Calculated properties

compound  symmetry  case  method  mean lateral strain ε$_{lat}$ [%]
C1 Mg1 O3  P321  [0001] axis strained uniaxially by -1%  r²SCAN  0.175
51R-SiC  -  [0001] axis strained uniaxially by +1.2%  r²SCAN  -0.087